First-principles data

We ran HSE06+SOC on hole transport in Rb2Bi2(SeO3)3F2 (space group Cm) and found that its maximum power factor per unit relaxation time (PF/τ) at room temperature is 7.8 ×10¹⁰ W/(m K² s), its maximum power factor per unit relaxation time (PF/τ) at 600 K is 11 ×10¹⁰ W/(m K² s) and its maximum power factor per unit relaxation time (PF/τ) at 900 K is 11 ×10¹⁰ W/(m K² s).

When conduction-band electrons in K2TiF6 (space group P-3m1) is calculated with r²SCAN+SOC (remark: The electrons are so heavy that they may hop rather than move in bands, which the calculation assumes), the maximum power factor per unit relaxation time (PF/τ) at room temperature is 6.1 ×10¹⁰ W/(m K² s), the maximum power factor per unit relaxation time (PF/τ) at 600 K is 4.3 ×10¹⁰ W/(m K² s) and the maximum power factor per unit relaxation time (PF/τ) at 900 K is 3.1 ×10¹⁰ W/(m K² s).

We ran HSE06+SOC on conduction-band electrons in AgGaGeSe4 (space group I-4) and found that its peak thermoelectric power factor per relaxation time at room temperature for a thermopower magnitude of 100 μV/K or more is 1.7 ×10¹⁰ W/(m K² s) and its peak thermoelectric power factor per relaxation time at 600 K for a thermopower magnitude of 100 μV/K or more is 5.6 ×10¹⁰ W/(m K² s).

We ran HSE06+SOC on conduction-band electrons in Cu2SnS3 (space group Cmc2_1) and found that its peak thermoelectric power factor per relaxation time at 600 K for a thermopower magnitude of 100 μV/K or more is 3.8 ×10¹⁰ W/(m K² s) and its peak thermoelectric power factor per relaxation time at 900 K for a thermopower magnitude of 100 μV/K or more is 14 ×10¹⁰ W/(m K² s).

We ran HSE06+SOC on conduction-band electrons in Pb6Se5 (space group C2/m) and found that its maximum power factor per unit relaxation time (PF/τ) at room temperature is 9.8 ×10¹⁰ W/(m K² s), its maximum power factor per unit relaxation time (PF/τ) at 600 K is 20 ×10¹⁰ W/(m K² s) and its maximum power factor per unit relaxation time (PF/τ) at 900 K is 18 ×10¹⁰ W/(m K² s).

When conduction-band electrons in brannerite-type CdV2O6 (space group C2/m) is calculated with HSE06+SOC, the maximum power factor per unit relaxation time (PF/τ) at room temperature is 25 ×10¹⁰ W/(m K² s), the maximum power factor per unit relaxation time (PF/τ) at 600 K is 41 ×10¹⁰ W/(m K² s) and the maximum power factor per unit relaxation time (PF/τ) at 900 K is 45 ×10¹⁰ W/(m K² s).

We ran HSE06+SOC on hole transport in MgZr(SO4)3 (space group R3c) (remark: The holes are so heavy that they may hop rather than move in bands, which the calculation assumes) and found that its maximum power factor per unit relaxation time (PF/τ) at room temperature is 3.8 ×10¹⁰ W/(m K² s), its maximum power factor per unit relaxation time (PF/τ) at 600 K is 5.5 ×10¹⁰ W/(m K² s) and its maximum power factor per unit relaxation time (PF/τ) at 900 K is 5.5 ×10¹⁰ W/(m K² s).

We ran HSE06+SOC on electrons in Cu3AsS4 (space group P-43m) and found that its maximum power factor per unit relaxation time (PF/τ) at room temperature is 1.2 ×10¹⁰ W/(m K² s), its maximum power factor per unit relaxation time (PF/τ) at 600 K is 2.1 ×10¹⁰ W/(m K² s) and its maximum power factor per unit relaxation time (PF/τ) at 900 K is 4.9 ×10¹⁰ W/(m K² s).

We ran HSE06+SOC on hole transport in SrSnOTe (space group Pnma) and found that its maximum power factor per unit relaxation time (PF/τ) at room temperature is 5.1 ×10¹⁰ W/(m K² s), its maximum power factor per unit relaxation time (PF/τ) at 600 K is 14 ×10¹⁰ W/(m K² s) and its maximum power factor per unit relaxation time (PF/τ) at 900 K is 25 ×10¹⁰ W/(m K² s).

We ran r²SCAN+SOC on conduction-band electrons in Pb3Mg3(TeO6)(PO4)2 (space group P321) and found that its maximum power factor per unit relaxation time (PF/τ) at room temperature is 3.1 ×10¹⁰ W/(m K² s), its maximum power factor per unit relaxation time (PF/τ) at 600 K is 8.3 ×10¹⁰ W/(m K² s) and its maximum power factor per unit relaxation time (PF/τ) at 900 K is 14 ×10¹⁰ W/(m K² s).

We ran r²SCAN+SOC on electrons in La4N2Se2S (space group C2/m) (remark: The undoped crystal's own electrons and holes change the coefficient by 10 μV/K or more up to 10¹⁸ per cm³ at 900 K, and the second set's often at heavier doping and lower temperature too. Those values hang on the gap, and on giving electrons and holes the same relaxation time. r2SCAN usually makes a gap too narrow. HSE06 gives these bands a gap of 1.62 eV) and found that its maximum power factor per unit relaxation time (PF/τ) at room temperature is 9.0 ×10¹⁰ W/(m K² s), its maximum power factor per unit relaxation time (PF/τ) at 600 K is 18 ×10¹⁰ W/(m K² s) and its maximum power factor per unit relaxation time (PF/τ) at 900 K is 24 ×10¹⁰ W/(m K² s).

When conduction-band electrons in weberite Pb2Sb2O7 (space group Ima2) is calculated with r²SCAN+SOC, the maximum power factor per unit relaxation time (PF/τ) at room temperature is 6.9 ×10¹⁰ W/(m K² s), the maximum power factor per unit relaxation time (PF/τ) at 600 K is 18 ×10¹⁰ W/(m K² s) and the maximum power factor per unit relaxation time (PF/τ) at 900 K is 29 ×10¹⁰ W/(m K² s).

When conduction-band electrons in defect chalcopyrite ZnIn2Te4 is calculated with HSE06+SOC, the peak thermoelectric power factor per relaxation time at room temperature for a thermopower magnitude of 100 μV/K or more is 4.9 ×10¹⁰ W/(m K² s) and the peak thermoelectric power factor per relaxation time at 600 K for a thermopower magnitude of 100 μV/K or more is 33 ×10¹⁰ W/(m K² s).

We ran HSE06+SOC on hole transport in Ca5As3F (space group I4/mcm) and found that its peak thermoelectric power factor per relaxation time at room temperature for a thermopower magnitude of 100 μV/K or more is 3.6 ×10¹⁰ W/(m K² s).

When conduction-band electrons in Ca3Ni7B2 (space group R-3m) is calculated with r²SCAN+SOC (remark: The undoped crystal's own electrons and holes change the coefficient by 10 μV/K or more up to 10²¹ per cm³ at 300 K, up to 10²¹ at 600 K and up to 10²¹ at 900 K, and the second set's often at heavier doping and lower temperature too. Those values hang on the overlap, and on giving electrons and holes the same relaxation time. r2SCAN can close a real gap. HSE06 gives these bands no gap), the maximum power factor per unit relaxation time (PF/τ) at room temperature is 9.0 ×10¹⁰ W/(m K² s), the maximum power factor per unit relaxation time (PF/τ) at 600 K is 13 ×10¹⁰ W/(m K² s) and the maximum power factor per unit relaxation time (PF/τ) at 900 K is 8.7 ×10¹⁰ W/(m K² s).

We ran r²SCAN+SOC on conduction-band electrons in B1 AgBr and found that its maximum power factor per unit relaxation time (PF/τ) at room temperature is 1.9 ×10¹⁰ W/(m K² s), its maximum power factor per unit relaxation time (PF/τ) at 600 K is 5.4 ×10¹⁰ W/(m K² s) and its maximum power factor per unit relaxation time (PF/τ) at 900 K is 9.7 ×10¹⁰ W/(m K² s).